DFT results

r2SCAN meta-GGA run on ScAlO₃ perovskite [Pnma, #62] finished: unit-cell volume (20 atoms) = 185.6 Å³
DFT-LDA run on rhombohedral Ti₃Nb₃Pt₂ [R32, #155] finished: volume of the conventional unit cell (hexagonal axes, 24 atoms) = 377.6 Å³
r2SCAN meta-GGA run on triclinic Ag₁₃Zn₂ [P1̄, #2] finished: conventional cell volume = 258.2 Å³, number of atoms in the cell = 15
r2SCAN meta-GGA run on NaZrS2 [P63/mmc] finished: unit cell volume = 160.1 Å³, number of atoms in the cell = 8
r2SCAN meta-GGA run on V3NbCo2 [P4/mmm] (remark: doubtful) finished: conventional cell volume (6 atoms) = 80.07 Å³
PET-MAD-S 1.6 (machine-learned potential) run on orthorhombic ScZr₂P [Cmcm, #63] finished: volume of the conventional unit cell (16 atoms) = 321.0 Å³
PBEsol+D3 run on rhombohedral Cs₃SbF₆ [R3, #146] finished: volume of the unit cell (hexagonal axes, 30 atoms) = 678.0 Å³
PET-OMat-S (machine-learned potential) run on tetragonal Fe₄Ni [I4/m, #87] finished: cell volume = 115.7 Å³, number of atoms in the cell = 10
MACE-MPA-0 (machine-learned potential) run on KCaTa2O6 [Fm-3m] finished: unit-cell volume (40 atoms) = 520.9 Å³
GGA-PBEsol run on rhombohedral LaN₃O₆ [R3m, #160] finished: cell volume (hexagonal axes) = 394.4 Å³, number of atoms in the cell = 30
rev-vdW-DF2 run on monoclinic TiMoSe₂Te₂ [C2/m, #12] finished: unit cell volume = 565.8 Å³, number of atoms in the cell = 24
MACE-MPA-0 (machine-learned potential) run on YCuGa5 [P4/mmm] finished: cell volume (Z = 1) = 128.7 Å³, volume per atom = 18.39 Å³
MS0 run on tetragonal BaMnCoP₂ [I4̄m2, #119] (remark: doubtful: a missing or small moment may come from starting with too little spin, or none) finished: unit cell volume (Z = 2) = 178.4 Å³
r2SCAN meta-GGA run on Cd4As5P3 [P1] finished: unit cell volume = 312.2 Å³, number of formula units Z = 1
GGA-PBE run on rocksalt CsF [Fm3̄m, #225] finished: volume of the unit cell = 228.0 Å³, number of atoms in the cell = 8
r2SCAN+SOC run on ZnAl2SnSb4 [I-42m] finished: unit cell volume (Z = 2) = 487.7 Å³
GGA-PBE run on tetragonal LaCo₂Ge₂ [I4/mmm, #139] finished: unit-cell volume = 173.0 Å³, number of atoms in the cell = 10, volume per atom = 17.30 Å³
PET-OMat-S (machine-learned potential) run on orthorhombic LaTiGe₂ [Cmcm, #63] finished: cell volume = 350.6 Å³, number of atoms in the cell = 16
r2SCAN meta-GGA run on ErNiO3 [Pnma] finished: cell volume V (Z = 4) = 205.8 Å³
GGA-PBEsol run on Nb4P2O [P-6m2] finished: unit cell volume = 107.6 Å³, number of atoms in the cell = 7
r2SCAN meta-GGA run on monoclinic CaMnCl₅ [C2/c, #15] finished: cell volume V = 725.0 Å³, number of formula units Z = 4
PBE+U run on tetragonal EuReNO₂ [I4/mcm, #140] finished: volume of the conventional unit cell = 251.0 Å³, number of formula units Z = 4
GGA-PBEsol run on WSe2 [P42/mnm] finished: volume of the unit cell = 125.2 Å³, number of formula units Z = 2
GGA-PBEsol run on monoclinic Cd₂AgInS₄ [Cm, #8] finished: volume of the conventional unit cell (Z = 2) = 389.6 Å³